Simulation summary

With r2SCAN, we obtain for rhombohedral Ag6GeF12 in #148 a d ln μ/d ln V of the magnetic moment μ of -0.02 and a bulk modulus of 62.4 GPa.
With r2SCAN, we obtain for tetragonal TiCrPt6 in #123 a d ln μ/d ln V of the magnetic moment μ of 0.61 and a bulk modulus of 245 GPa.
Calculations on tetragonal Ca5Ag2Sb in #140 with r2SCAN yield a d ln μ/d ln V of the magnetic moment μ of -0.24 and a bulk modulus of 33.9 GPa.
Calculations on V14MoRu in P4/mmm with r2SCAN yield a d ln μ/d ln V of the magnetic moment μ of 12.3 and a bulk modulus of 195 GPa.